DFT results

With r²SCAN, we obtain for WNi2ZnO6 (R3, no. 146) a cell volume V (hexagonal axes, 30 atoms) of 309.6 Å³ and a volume per atom of 10.32 Å³.
Calculations on ordered Mg0.8Zn0.2O (I4/mmm, no. 139) with GGA-PBEsol yield a conventional cell volume (20 atoms) of 188.7 Å³.